First-principles data

TiRuIrSn [Imm2] was studied in PBEsol, where its volume of the conventional unit cell equals 122.8 Å³, its number of formula units Z equals 2 and its volume per atom equals 15.36 Å³.
HfTiSnSe2S4 [Cm, monoclinic] was studied in r2SCAN+D3(BJ), where its volume of the conventional unit cell equals 409.7 Å³ and its number of atoms in the cell equals 18.